Computed values

Task: estimate the PET-OMAD-S (machine-learned potential) result for cubic HfCu₂In (Fm3̄m).
Answer: frequency of the lowest Γ-point optical mode (negative values denote imaginary frequencies) 133.6 cm⁻¹, orientation-averaged linear thermal expansion coefficient αL(300 K) 13.96 ppm/°C, macroscopic Grüneisen parameter at 300 K 2.077, Cp (300 K) 98.88 J/(mol K) and S at 298.15 K 156.28 J/(mol K)

Experiment gives Li2WO4 (hexagonal, R-3) a standard entropy of 113 J/(mol K) (298 K).
Q: What does a learned potential, harmonic, on a structure that the potential relaxed and DFT didn't give for orthorhombic Li₂WO₄ (P2₁2₁2₁)?
A: The MLIP ratio of the top to the bottom of the first phonon gap (1 if gapless) is 1.02, the vibrational zero-point energy calculated with a machine learning force field is 76.5 meV atom⁻¹ and the MLIP vibrational entropy S_vib at 298 K is 116.2 J/(mol K).

Task: estimate the PBEsol, quasi-harmonic to first order, at constant pressure, with the electrons' part, if any result for Heusler Ni2ZrIn (Fm-3m).
Answer: PBEsol specific heat at constant pressure at 300 K 100.0 J/(mol K)

Q: What does GGA-PBEsol give for trigonal CaGaGeH (P3m1)?
A: The frequency of the lowest Γ-point optical mode (negative values denote imaginary frequencies) is 149.3 cm⁻¹, the orientation-averaged linear thermal expansion coefficient αL(300 K) is 15.63 ppm/°C, the basal-plane linear expansion coefficient α⊥ at 300 K is 11.26 ppm/°C, the c-axis coefficient of thermal expansion (CTE) at 300 K is 24.37 ppm/°C, the macroscopic Grüneisen parameter at 300 K is 1.276 and the Cp (300 K) is 79.00 J/(mol K).

Q: What does GGA-PBEsol give for SiSn (P3m1)?
A: The frequency of the lowest Γ-point optical mode (negative values denote imaginary frequencies) is 47.55 cm⁻¹, the orientation-averaged linear thermal expansion coefficient αL(300 K) is 4.096 ppm/°C, the basal-plane linear expansion coefficient α⊥ at 300 K is 3.872 ppm/°C, the c-axis coefficient of thermal expansion (CTE) at 300 K is 4.546 ppm/°C, the macroscopic Grüneisen parameter at 300 K is 0.546 and the Cp (300 K) is 44.78 J/(mol K).

Task: estimate the PBEsol, harmonic, at constant volume result for Ra2AcTaO6 (C2/m).
Answer: constant-volume heat capacity at 298 K (PBEsol, harmonic approximation) 214 J/(mol K)

In experiments on Si (Fd-3m), the Grüneisen parameter is 0.44 (single crystal, 300 K) and the heat capacity is 19.7 J/(mol K) (298 K). In experiments on Si (diamond, Fd-3m), the standard entropy is 18.8 J/(mol K) (298 K). In experiments on Si (fcc, Fd-3m), the linear thermal expansion coefficient is 2.5 10⁻⁶/K (293 K).
Q: What does GGA-PBEsol give for hexagonal diamond Si (P63/mmc)?
A: The frequency of the lowest Γ-point optical mode (negative values denote imaginary frequencies) is 94.34 cm⁻¹, the basal-plane linear expansion coefficient α⊥ at 300 K is 1.805 ppm/°C, the c-axis coefficient of thermal expansion (CTE) at 300 K is 2.205 ppm/°C, the macroscopic Grüneisen parameter at 300 K is 0.329, the Cp (300 K) is 20.01 J/(mol K) and the S at 298.15 K is 19.86 J/(mol K).

Task: estimate the PBEsol, harmonic, at constant volume result for YB2C2 (P4/mbm).
Answer: constant-volume heat capacity at 298 K (PBEsol, harmonic approximation) 70.5 J/(mol K)

Task: estimate the r²SCAN, harmonic, at constant volume result for W2Te3O15 (R-3c) (element: Te).
Answer: constant-volume heat capacity at 298 K (r2SCAN, harmonic approximation) 360 J/(mol K)

Task: estimate the PBEsol, harmonic, at constant volume result for CoGeF6 (R-3).
Answer: constant-volume heat capacity at 298 K (PBEsol, harmonic approximation) 163.2 J/(mol K)

As measured, GeO2 (crII, P42/mnm) at ambient pressure has a heat capacity of 50.166 J/(mol K) (298.15 K). As measured, GeO2 (rutile, P42/mnm) at ambient pressure has a linear thermal expansion coefficient of 6.1 10⁻⁶/K (in the basal plane, 298 K), a linear thermal expansion coefficient of 1.7 10⁻⁶/K (along c, 298 K) and a Grüneisen parameter of 1.166 (293 K, thermal, from Hill average bulk modulus, ultrasonic pulse). As measured, GeO2 (tetragonal, P42/mnm) at ambient pressure has a linear thermal expansion coefficient of 4.51 10⁻⁶/K (300 K, directional average).
Task: estimate the GGA-PBEsol result for tetragonal GeO₂ (P = 8 GPa).
Answer: frequency of the lowest Γ-point optical mode (negative values denote imaginary frequencies) 136.3 cm⁻¹, orientation-averaged linear thermal expansion coefficient αL(300 K) 4.069 ppm/°C, basal-plane linear expansion coefficient α⊥ at 300 K 4.669 ppm/°C, c-axis coefficient of thermal expansion (CTE) at 300 K 2.868 ppm/°C, macroscopic Grüneisen parameter at 300 K 1.060 and Cp (300 K) 50.88 J/(mol K)

Q: What does a learned potential, harmonic, on a structure that the potential relaxed and DFT didn't give for orthorhombic Sn₂SbSe₂I₃ (Cmc2₁)?
A: The MLIP ratio of the top to the bottom of the first phonon gap (1 if gapless) is 1.15, the vibrational zero-point energy calculated with a machine learning force field is 17.5 meV atom⁻¹ and the MLIP vibrational entropy S_vib at 298 K is 393.6 J/(mol K).